Q: What does r2SCAN give for hexagonal In3 Mg3 Pd2 Ru1 in #189?
A: The number of electrons in occupied 5p states per In atom is 2.5 and the In 5p-band center vs. E_F (occupied states) is -2.98 eV.